## BaMn4InO7 in #36
PBE+U results
cell volume (52 atoms): 756.6 Å³

## RbTiO(PO4) in #33
optB86b-vdW results
unit cell volume: 896.6 Å³
number of atoms in the cell: 64